First-principles data

1. tetragonal lanthanum gold silicide (LaAu$_6$Si$_2$) [#123]: DFT-r2SCAN energy above hull 13 meV/atom, cohesive energy 4.16 eV/atom, states at Fermi level 0.38 per eV per atom, unenhanced Sommerfeld coefficient 8.10 mJ/(mol K²), density 13.53 g/cm³, formation energy with spin-orbit coupling -0.408 eV/atom
2. rhombohedral scandium hafnium carbide (Sc$_2$HfC$_2$) [#166]: DFT-r2SCAN energy above hull 7 meV/atom, cohesive energy 6.70 eV/atom, states at Fermi level 0.41 per eV per atom, unenhanced Sommerfeld coefficient 4.80 mJ/(mol K²), density 6.11 g/cm³, formation energy with spin-orbit coupling -0.774 eV/atom
3. tetragonal CaZn$_4$Ga$_3$ intermetallic [#123]: DFT-r2SCAN energy above hull 44 meV/atom, cohesive energy 2.31 eV/atom, states at Fermi level 0.28 per eV per atom, unenhanced Sommerfeld coefficient 5.36 mJ/(mol K²), density 5.83 g/cm³
4. hexagonal Zr$_3$CoNiAuAl$_3$ [#174]: DFT-r2SCAN energy above hull 0.0 meV/atom, cohesive energy 5.18 eV/atom, states at Fermi level 0.33 per eV per atom, unenhanced Sommerfeld coefficient 6.93 mJ/(mol K²), density 7.41 g/cm³, formation energy with spin-orbit coupling -0.677 eV/atom
5. orthorhombic samarium nickel germanide (SmNiGe$_3$) [#65]: DFT-r2SCAN energy above hull 0.0 meV/atom, states at Fermi level 0.26 per eV per atom, unenhanced Sommerfeld coefficient 3.00 mJ/(mol K²), density 7.75 g/cm³
6. orthorhombic barium plutonium titanium oxide (BaPuTi$_2$O$_6$) [#47]: r²SCAN+U energy above hull 13 meV/atom, states at Fermi level 0.35 per eV per atom, unenhanced Sommerfeld coefficient 8.4 mJ/(mol K²), density 7.69 g/cm³, formation energy with spin-orbit coupling -3.372 eV/atom
7. tetragonal iron silicide (Fe$_5$Si$_7$) [#107], -2% biaxial strain in the (001) plane: PBEsol+DMFT electronic heat capacity coefficient γ 47.14 mJ/(mol K²)
8. tetragonal CaSc$_2$Pt$_2$ intermetallic [#139]: DFT-r2SCAN energy above hull 14 meV/atom, cohesive energy 5.38 eV/atom, states at Fermi level 0.68 per eV per atom, unenhanced Sommerfeld coefficient 8.05 mJ/(mol K²), density 7.71 g/cm³, formation energy with spin-orbit coupling -1.068 eV/atom